KCrH2F6 (space group C2/c, monoclinic); r²SCAN+U; electron mass within layers 25 m_e; electron density of states mass 17 m_e; effective density of conduction states at 300 K 1.8e+21 per cm³; distance to the next conduction band of its spin 0.00 eV; distance to the conduction bottom of the other spin 1.08 eV; hole mass 19 m_e
C10H10Cu3N4O12 (space group P21/c, monoclinic); r²SCAN+rVV10; electron mass within layers 13 m_e; electron density of states mass 4.7 m_e; effective density of conduction states at 300 K 2.6e+20 per cm³; distance to the next conduction band of its spin 0.00 eV; distance to the conduction bottom of the other spin 0.36 eV; hole mass 19 m_e
CoPdCl4 (space group C2/c, monoclinic); r²SCAN+U+rVV10; electron mass within layers 1.6 m_e; electron density of states mass 4.3 m_e; effective density of conduction states at 300 K 2.2e+20 per cm³; distance to the next conduction band of its spin 0.03 eV; hole mass 9.5 m_e; hole mass within layers 6.8 m_e
NpHf2Se6 (space group C2/m, monoclinic); r²SCAN+rVV10; electron mass within layers 2.3 m_e; electron density of states mass 7.8 m_e; effective density of conduction states at 300 K 5.5e+20 per cm³; distance to the next conduction band of its spin 0.01 eV; hole mass 1.2 m_e; hole mass within layers 2.7 m_e